Computed values

r2SCAN gives BaInAlTe4 in P4/nbm a lowest optical-branch frequency at the BZ center (negative for an imaginary mode) of 31.57 1/cm, a κl,avg (300 K) of 1.607 W m⁻¹ K⁻¹, a κL perpendicular to c at 300 K of 1.303 W m⁻¹ K⁻¹, a lattice thermal conductivity parallel to c (300 K) of 2.214 W m⁻¹ K⁻¹ and a mean κ_lat of the monoisotopic crystal at T = 300 K of 1.620 W m⁻¹ K⁻¹.
SevenNet-0 (machine-learned potential) gives K2NbRuO6 in Fm-3m a lowest optical-branch frequency at the BZ center (negative for an imaginary mode) of 121.1 1/cm.
SevenNet-0 (machine-learned potential) predicts that FeNi2Te4 in C2/m has a lowest optical-branch frequency at the BZ center (negative for an imaginary mode) of 43.76 1/cm.
r2SCAN+D3(BJ)-ATM gives Ag2TeI4 in I4/m a lowest optical-branch frequency at the BZ center (negative for an imaginary mode) of 33.48 1/cm, an average ε∞ of 6.341 and a n∞ (orientational average) of 2.518.
r2SCAN gives Ca2BiSb2 in Immm (+2.4% (100) biaxial strain) a lowest optical-branch frequency at the BZ center (negative for an imaginary mode) of 59.54 1/cm.
PBEsol predicts that Na2CaHfTe4 in P2/m (-1.6% (001) biaxial strain) has a lowest optical-branch frequency at the BZ center (negative for an imaginary mode) of 46.97 1/cm.
HSE06 predicts that BeZn2STe2 in P63mc (+1.5% (11-20) biaxial strain) has a lowest optical-branch frequency at the BZ center (negative for an imaginary mode) of 30.94 1/cm.
r2SCAN gives BeCd3S2Se2 in R3m a lowest optical-branch frequency at the BZ center (negative for an imaginary mode) of 28.49 1/cm, an average ε∞ of 5.819 and a n∞ (orientational average) of 2.412.
r2SCAN gives potassium hexachloroniobate(V) (KNbCl6) in R-3 (at 8 GPa) a lowest optical-branch frequency at the BZ center (negative for an imaginary mode) of 104.5 1/cm, an average ε∞ of 4.638, a n∞ (orientational average) of 2.154 and a linear birefringence (e-ray index minus o-ray index) of 0.003.
HSE06 predicts that L10 VIr ([110], [001] shear strain component = +3.6%) has a lowest optical-branch frequency at the BZ center (negative for an imaginary mode) of 169.2 1/cm.
PBEsol predicts that mercury monoxide (HgO) in P63mc has a lowest optical-branch frequency at the BZ center (negative for an imaginary mode) of 33.77 1/cm.
r2SCAN predicts that InGa3P3Sb in R3m (fixed InAl3P3Sb cell) has a lowest optical-branch frequency at the BZ center (negative for an imaginary mode) of 45.93 1/cm.
GFN1-xTB (tight binding) predicts that In5GaP5Bi in Pmm2 has a lowest optical-branch frequency at the BZ center (negative for an imaginary mode) of 14.57 1/cm.
PET-OMAD-S (machine-learned potential) gives HfNb2Mo in P4/mmm ([001], [100] shear strain component = +3%) a lowest optical-branch frequency at the BZ center (negative for an imaginary mode) of 100.8 1/cm.
r2SCAN predicts that NaIF2 in P63/mmc has a lowest optical-branch frequency at the BZ center (negative for an imaginary mode) of -67.02 1/cm.
PBEsol gives LiYTe2 in P3m1 a lowest optical-branch frequency at the BZ center (negative for an imaginary mode) of 78.50 1/cm, an average ε∞ of 7.517 and a n∞ (orientational average) of 2.742.